Computed values

LiFeSi3O8 [P-1] / r²SCAN+U / cell volume V (26 atoms): 319.3 Å³
yttrium rhenium oxide Y<sub>5</sub>Re<sub>2</sub>O<sub>12</sub> [C2/m] / r²SCAN / cell volume V: 497.0 Å³ / number of formula units Z: 2
vanadium tungsten silicide VWSi [F-43m] / GGA-PBEsol / cell volume V: 200.6 Å³ / number of atoms in the cell: 12
ordered HfSe<sub>0.75</sub>S<sub>1.25</sub> [P3m1] / HSE06+D3(BJ) / cell volume V: 266.3 Å³ / number of atoms in the cell: 12